Simulation summary

According to r2SCAN+rVV10, Ca2IrSi (R3m) (remark: metallic, and in good metals electrons carry most of the heat) has an electronic thermal conductivity by Wiedemann Franz at 300 K (PBEsol + spin-orbit coupling) of 17 W/(m K), a bulk over shear modulus of 2.85, a longitudinal sound speed of 3.61 km/s, a transverse sound speed of 1.76 km/s, a mean sound speed of 1.98 km/s, a Debye temperature of 195 K and a minimum lattice thermal conductivity of 0.44 W/(m K).

According to r2SCAN, γ-SrRh2As2 (remark: metallic, and in good metals electrons carry most of the heat) has an electronic thermal conductivity by Wiedemann Franz at 300 K of 14 W/(m K), a bulk over shear modulus of 2.68, a longitudinal sound speed of 4.14 km/s, a transverse sound speed of 2.07 km/s, a mean sound speed of 2.32 km/s, a Debye temperature of 255 K and a minimum lattice thermal conductivity of 0.63 W/(m K).

At the r2SCAN level, ScZrPd4Ga2 (P-6m2) (remark: metallic, and in good metals electrons carry most of the heat) shows an electronic thermal conductivity by Wiedemann Franz at 300 K of 22 W/(m K), a bulk over shear modulus of 3.43, a longitudinal sound speed of 4.86 km/s, a transverse sound speed of 2.23 km/s, a mean sound speed of 2.51 km/s, a Debye temperature of 290 K and a minimum lattice thermal conductivity of 0.78 W/(m K).

At the r2SCAN level, CrB-type ScSi (remark: metallic, and in good metals electrons carry most of the heat) shows an electronic thermal conductivity by Wiedemann Franz at 300 K of 41 W/(m K), a bulk over shear modulus of 1.41, a longitudinal sound speed of 7.89 km/s, a transverse sound speed of 4.76 km/s, a mean sound speed of 5.26 km/s, a Debye temperature of 597 K and a minimum lattice thermal conductivity of 1.4 W/(m K).

According to r2SCAN, ScCuGa5 (P4/mmm) (remark: metallic, and in good metals electrons carry most of the heat) has an electronic thermal conductivity by Wiedemann Franz at 300 K of 41 W/(m K), a bulk over shear modulus of 2.80, a longitudinal sound speed of 4.41 km/s, a transverse sound speed of 2.17 km/s, a mean sound speed of 2.43 km/s, a Debye temperature of 284 K and a minimum lattice thermal conductivity of 0.75 W/(m K).

According to r2SCAN, LaNi3ZnAl (P2/m) (remark: metallic, and in good metals electrons carry most of the heat) has an electronic thermal conductivity by Wiedemann Franz at 300 K of 31 W/(m K), a bulk over shear modulus of 2.50, a longitudinal sound speed of 5.00 km/s, a transverse sound speed of 2.55 km/s, a mean sound speed of 2.86 km/s, a Debye temperature of 341 K and a minimum lattice thermal conductivity of 0.90 W/(m K).

According to r2SCAN, Sc3As2 (Pnma) (remark: metallic, and in good metals electrons carry most of the heat) has an electronic thermal conductivity by Wiedemann Franz at 300 K of 8.3 W/(m K), a bulk over shear modulus of 1.61, a longitudinal sound speed of 5.99 km/s, a transverse sound speed of 3.49 km/s, a mean sound speed of 3.87 km/s, a Debye temperature of 421 K and a minimum lattice thermal conductivity of 0.96 W/(m K).

At the r2SCAN level, HfTiB4 (P6/mmm) (remark: metallic, and in good metals electrons carry most of the heat) shows an electronic thermal conductivity by Wiedemann Franz at 300 K of 120 W/(m K), a bulk over shear modulus of 0.99, a longitudinal sound speed of 8.62 km/s, a transverse sound speed of 5.65 km/s, a mean sound speed of 6.19 km/s, a Debye temperature of 880 K and a minimum lattice thermal conductivity of 2.5 W/(m K).

When Cu2GeTe3 (phase not stated) is measured, the thermal conductivity is 13 W/(m K) (polycrystal, 298 K). According to r2SCAN+rVV10, Cu2GeTe3 (Imm2) (at 300 K) (remark: metallic, and in good metals electrons carry most of the heat; the lattice part leaves out scattering by electrons, so may be too high) has an electronic thermal conductivity by Wiedemann Franz at 300 K (PBEsol + spin-orbit coupling) of 9.8 W/(m K), a lattice thermal conductivity (a) of 9.8 W/(m K), a lattice thermal conductivity (b) of 10 W/(m K) and a lattice thermal conductivity (c) of 9.4 W/(m K).

Experimentally, Y5Ge3 (P63/mcm) has a Debye temperature of 175 K (characteristic temperature). According to r2SCAN, Y5Ge3 (P6_3/mcm) (remark: metallic, and in good metals electrons carry most of the heat) has an electronic thermal conductivity by Wiedemann Franz at 300 K of 5.9 W/(m K), a bulk over shear modulus of 1.34, a longitudinal sound speed of 5.20 km/s, a transverse sound speed of 3.18 km/s, a mean sound speed of 3.51 km/s, a Debye temperature of 357 K and a minimum lattice thermal conductivity of 0.75 W/(m K).

According to r2SCAN, Y3Mg3RhCuZn (P-6) (remark: metallic, and in good metals electrons carry most of the heat) has an electronic thermal conductivity by Wiedemann Franz at 300 K of 16 W/(m K), a bulk over shear modulus of 2.58, a longitudinal sound speed of 4.47 km/s, a transverse sound speed of 2.26 km/s, a mean sound speed of 2.53 km/s, a Debye temperature of 271 K and a minimum lattice thermal conductivity of 0.64 W/(m K).

According to r2SCAN, TiNbCu4 (Immm) (remark: metallic, and in good metals electrons carry most of the heat) has an electronic thermal conductivity by Wiedemann Franz at 300 K of 35 W/(m K), a bulk over shear modulus of 2.19, a longitudinal sound speed of 5.68 km/s, a transverse sound speed of 3.02 km/s, a mean sound speed of 3.38 km/s, a Debye temperature of 425 K and a minimum lattice thermal conductivity of 1.2 W/(m K).